Computed values

Ba2NiAs2 (space group C2/m, #12); r²SCAN+rVV10; reflectivity (450 nm) 33 %; reflectivity (550 nm) 37 %; reflectivity (633 nm) 41 %; reflectivity (650 nm) 42 %
ZrTa3V8 (space group P3m1, #156); r²SCAN; reflectivity (450 nm) 63 %; reflectivity (550 nm) 63 %; reflectivity (633 nm) 62 %; reflectivity (650 nm) 62 %
Zr6BBi2 (space group P-62m, #189); r²SCAN; reflectivity (450 nm) 42 %; reflectivity (550 nm) 49 %; reflectivity (633 nm) 52 %; reflectivity (650 nm) 52 %
UNiSb2 (space group P4/nmm, #129); r²SCAN; reflectivity (450 nm) 47 %; reflectivity (550 nm) 45 %; reflectivity (633 nm) 54 %; reflectivity (650 nm) 55 %
Pt3Zn2 (space group P4/mmm); r²SCAN; reflectivity (450 nm) 55 %; reflectivity (550 nm) 60 %; reflectivity (633 nm) 61 %; reflectivity (650 nm) 62 %
LuRhGe (space group Pnma, #62); r²SCAN; reflectivity (450 nm) 43 %; reflectivity (550 nm) 45 %; reflectivity (633 nm) 42 %; reflectivity (650 nm) 43 %
Mg6AgIn (space group P-6m2, #187); r²SCAN; reflectivity (450 nm) 83 %; reflectivity (550 nm) 83 %; reflectivity (633 nm) 82 %; reflectivity (650 nm) 81 %
ScSnH (space group P-6m2, #187); r²SCAN; reflectivity (450 nm) 51 %; reflectivity (550 nm) 50 %; reflectivity (633 nm) 46 %; reflectivity (650 nm) 46 %
FeCo2Ni9 (space group P4/mmm); r²SCAN; reflectivity (450 nm) 66 %; reflectivity (550 nm) 67 %; reflectivity (633 nm) 68 %; reflectivity (650 nm) 68 %
ZnNb2Se4 (space group C2/m); r²SCAN; reflectivity (450 nm) 40 %; reflectivity (550 nm) 34 %; reflectivity (633 nm) 33 %; reflectivity (650 nm) 32 %
La2Rh5Zn2In (space group P4/mbm, #127); r²SCAN; reflectivity (450 nm) 43 %; reflectivity (550 nm) 51 %; reflectivity (633 nm) 53 %; reflectivity (650 nm) 54 %
LaRhPtIn (space group P-3m1); r²SCAN; reflectivity (450 nm) 51 %; reflectivity (550 nm) 50 %; reflectivity (633 nm) 53 %; reflectivity (650 nm) 53 %
Ag2PtBr5 (space group Cmcm, #63); r²SCAN+rVV10; reflectivity (450 nm) 17 %; reflectivity (550 nm) 23 %; reflectivity (633 nm) 31 %; reflectivity (650 nm) 31 %
MgGa3 (space group Pmm2, #25); r²SCAN; reflectivity (450 nm) 89 %; reflectivity (550 nm) 87 %; reflectivity (633 nm) 88 %; reflectivity (650 nm) 88 %
Ca3LaIr8 (space group P3m1, #156); r²SCAN; reflectivity (450 nm) 58 %; reflectivity (550 nm) 61 %; reflectivity (633 nm) 62 %; reflectivity (650 nm) 63 %
ZrNb2Al (space group P4/mmm, #123); r²SCAN; reflectivity (450 nm) 58 %; reflectivity (550 nm) 57 %; reflectivity (633 nm) 59 %; reflectivity (650 nm) 60 %
antiperovskite La3PbC; r²SCAN; reflectivity (450 nm) 45 %; reflectivity (550 nm) 43 %; reflectivity (633 nm) 42 %; reflectivity (650 nm) 43 %
TaPt2Zn (space group P4/mmm, #123); r²SCAN; reflectivity (450 nm) 54 %; reflectivity (550 nm) 56 %; reflectivity (633 nm) 57 %; reflectivity (650 nm) 58 %
Zr3Al (space group Pm-3m, #221); r²SCAN; reflectivity (450 nm) 59 %; reflectivity (550 nm) 59 %; reflectivity (633 nm) 52 %; reflectivity (650 nm) 53 %
La5Ni2Te (space group I4/mcm, #140); r²SCAN; reflectivity (450 nm) 49 %; reflectivity (550 nm) 52 %; reflectivity (633 nm) 51 %; reflectivity (650 nm) 51 %
TmNiGa2 (space group Cmcm, #63); r²SCAN; reflectivity (450 nm) 48 %; reflectivity (550 nm) 54 %; reflectivity (633 nm) 59 %; reflectivity (650 nm) 60 %
RhZn2Al (space group I4/mmm); r²SCAN; reflectivity (450 nm) 44 %; reflectivity (550 nm) 43 %; reflectivity (633 nm) 45 %; reflectivity (650 nm) 46 %
Au3Sb2 (space group Ibam, #72); r²SCAN; reflectivity (450 nm) 64 %; reflectivity (550 nm) 69 %; reflectivity (633 nm) 70 %; reflectivity (650 nm) 70 %
CaAu5Ga2 (space group Immm, #71); r²SCAN; reflectivity (450 nm) 64 %; reflectivity (550 nm) 72 %; reflectivity (633 nm) 72 %; reflectivity (650 nm) 72 %